Simulation summary

| crystal | symmetry | theory | conventional cell volume [Å³] | number of atoms in the cell |
|---|---|---|---|---|
| orthorhombic Zn3Cu2Mn3 | No. 71 | PBEsol | 200.0 | 16 |